We ran r2SCAN+rVV10 on cubic BP (100) on orthorhombic BiF3 (010) and found that its minimum distance across the interface d_min is 1.38 Å and its interface dipole barrier is 0.48 eV.
When cubic NiAl (110) on orthorhombic Si2N2O (110) is calculated with r2SCAN+rVV10, the minimum distance across the interface d_min is 1.86 Å and the interface dipole barrier is -0.336 eV.
We ran r2SCAN+rVV10 on L10 MnPt (101) on tetragonal La2Pd2O5 (110) and found that its minimum distance across the interface d_min is 1.95 Å and its interface dipole barrier is 4.18 eV.
We ran r2SCAN+rVV10 on I4/mmm Sr2TiO4(001) on Fd-3m C(100) and found that its minimum distance across the interface d_min is 1.27 Å.
When tetragonal Ti2N (110) on X1-La2SiO5 (010), fit 2 is calculated with r2SCAN+rVV10, the minimum distance across the interface d_min is 1.94 Å and the interface dipole barrier is 1.43 eV.
When P42/mnm V8N(110) on Fm-3m NiO(100) is calculated with r2SCAN+rVV10, the minimum distance across the interface d_min is 1.88 Å and the interface dipole barrier is 0.20 eV.
We ran r2SCAN+rVV10 on tetragonal Hf3Ge (100) on tetragonal CaMoO4 (001) and found that its minimum distance across the interface d_min is 2.01 Å and its interface dipole barrier is -0.41 eV.
When trigonal Ag2F (10-10) on cubic ZrOS (100) is calculated with r2SCAN+rVV10, the minimum distance across the interface d_min is 2.05 Å and the interface dipole barrier is -0.43 eV.
We ran r2SCAN+rVV10 on hexagonal Nb5N6 (0001) on TiO2 (101) [P4_2/mnm] and found that its minimum distance across the interface d_min is 2.09 Å and its interface dipole barrier is -1.18 eV.
We ran r2SCAN+rVV10 on trigonal GeO2 (10-11) on tetragonal Li2CN2 (101) and found that its minimum distance across the interface d_min is 1.79 Å.
When Fm-3m Co2FeAl(110) on P-4m2 Ga2AsP(100) [zincblende (110)] is calculated with r2SCAN+rVV10, the minimum distance across the interface d_min is 2.17 Å and the interface dipole barrier is 0.54 eV.
We ran r2SCAN+rVV10 on fcc Cu (110) on wurtzite-stannite Cu2ZnSiS4 (010) and found that its minimum distance across the interface d_min is 2.23 Å and its interface dipole barrier is -0.292 eV.